Simulation summary

LDA predicts that RbScTe2 in R-3m has a directionally averaged hole effective mass (harmonic mean) of 0.251 m0.
r²SCAN gives SrGe7N10 in Pc a hole eff. mass (5° from bc-plane normal) of 4.1 m0, a mh* (∥ b) of 5.8 m0 and a mh* (5° from c) of 18 m0.
r²SCAN predicts that PdAuSb2 in P-3m1 has an electrical resistivity at 300 K of 18.1 uOhm cm.
r2SCAN+rVV10 gives PtSb (10-10) [P63/mmc]/Ti3InN (100) [Pm-3m] a W_sep of 1.97 J/m2, a closest atomic contact across the interface of 2.55 Å and a Φ(film) − Φ(substrate) of 1.01 eV.